DFT results

| crystal | space group | case | method | remark | result |
|---|---|---|---|---|---|
| C16H28N2O5 | P1 | - | DFT (r2SCAN) | - | r2SCAN gap without the coupling 4.10 eV |
| Ca5Al | Pnma | - | DFT (r2SCAN) | - | magnetisation 0.022 T; spin polarisation at Fermi level -3 % |
| Tl2VHCl6 | P21/c | - | hybrid DFT (HSE06) | - | calculated band gap 2.5 eV |
| FeIr4Si2 | R-3m | - | PET-OMat-S (machine-learned potential) | - | bulk modulus 234 GPa |
| BaZn2Ni | R-3m | - | hybrid DFT (HSE06) | - | energy of formation -0.2 eV per atom |
| CuBe2BS4 | I-4 | - | DD-RSH-CAM with spin-orbit coupling | - | calculated band gap 3.5 eV |
| Al2O3-Y2O3-TiO2 glass (molar ratio 66.7:13.5:19.8) | - | - | r2SCAN+rVV10 | a learned potential made the glass | mean Born charge (Al) 2.85 e; mean Born charge (O) -2.02 e; mean Born charge (Ti) 4.32 e; mean Born charge (Y) 3.69 e |
| Ca2CoMoO6 | I4/m | - | MS-PBEl | doubtful: it includes the strain energy of another functional's geometry | energy of formation -2.2 eV per atom |
| Ba2CuCoN2 | Pbcm | - | DFT (r2SCAN) | - | largest atomic moment 1.45 μB; magnetisation 0.00 T; lead of parallel spins over the best other order -214 meV per magnetic atom |
| rhombohedral AgSbTe2 | - | - | r2SCAN+rVV10 | - | wavelength (dip in reflectance) 750 nm; reflectance (dip in reflectance) 59 % |
| SrPdCuAs2 | P4/nmm | - | DFT (r2SCAN) | - | energy of formation -0.7 eV per atom |
| C24H16Br4Cu2FeN8 | P-1 | - | r2SCAN+rVV10 | - | elastic constant (C24) 5.1 GPa; elastic constant (C25) -0.2 GPa; elastic constant (C26) 0.3 GPa; elastic constant (C34) 2.5 GPa; elastic constant (C35) -6.5 GPa; elastic constant (C36) 1.4 GPa |
| C13H9BF2N2O | Cc | - | hybrid DFT (HSE06) | - | calculated band gap 2.3 eV |
| ordered Hg0.5Zn0.5Te | Cm | electrons | r2SCAN+SOC | The undoped crystal's own electrons and holes change the coefficient by 10 μV/K or more up to 10¹⁸ per cm³ at 900 K, and the second set's often at heavier doping and lower temperature too. Those values hang on the gap, and on giving electrons and holes the same relaxation time. r2SCAN usually makes a gap too narrow. HSE06 gives these bands a gap of 0.72 eV | Seebeck coefficient at 600 K (doping 1e+18 per cm³) -202 μV/K; Seebeck coefficient at 600 K (doping 1e+19 per cm³) -84 μV/K |
| FeCoPdPt | I-4m2 | - | DFT (r2SCAN) | - | sizes of spin moments (with spin-orbit coupling, Fe) 3.37 μB; sizes of spin moments (with spin-orbit coupling, Co) 2.12 μB; sizes of spin moments (with spin-orbit coupling, Pd) 0.36 μB; sizes of spin moments (with spin-orbit coupling, Pt) 0.43 μB; net spin moment (with spin-orbit coupling) 6.00 μB per formula unit |
| ordered ZnTe0.75Se0.25 | P-43m | Zn 2p core level, reference: zinc, in space group 194 | DFT (r2SCAN) | - | binding energy from the valence band top 1021.56 eV; binding energy shift -0.24 eV; initial state part of the shift -1.16 eV; screening part of the shift 0.93 eV |
| BaSrIn | - | (110) film, about 14 Å thick, with La for the outermost Ba | TASK | - | density of states within about 0.2 eV of the Fermi level 1.133 states/eV per atom |
| Ti4VAu3 | P4/mmm | - | DFT (r2SCAN) | - | energy of formation -0.3 eV per atom |
| V2(PO4)(P2O7) | P-1 | - | r2SCAN+U | - | electrons per atom (filled shells, V 3d) 3.0; band centre from the valence band top (filled shells, V 3d) -3.45 eV; electrons per atom (filled shells, P 3p) 1.0; band centre from the valence band top (filled shells, P 3p) -7.09 eV; electrons per atom (filled shells, O 2p) 5.0; band centre from the valence band top (filled shells, O 2p) -4.81 eV |
| Bi6SnTe10 | R-3m | - | r2SCAN+rVV10 | - | bulk modulus 31 GPa |
| Ta3NbRu | C2/m | - | DFT (r2SCAN) | - | absorption of a small sphere in water (400 to 700 nm) 12 μm²/μm³; absorption of a small sphere in water (700 to 1350 nm) 3.4 μm²/μm³ |
| YIrSe3 | Pnma | - | HSE06+D3 | - | static permittivity 20 |
| Nb3MoCo2 | Fmm2 | - | DFT (r2SCAN) | - | absorption of a small sphere in water (400 to 700 nm) 9.7 μm²/μm³; absorption of a small sphere in water (700 to 1350 nm) 3.1 μm²/μm³ |
| Hf2N2Se | P63/mmc | - | DFT (r2SCAN) | - | mean on site force constant (Hf) 295 N/m; mean on site force constant (N) 259 N/m; mean on site force constant (Se) 134 N/m |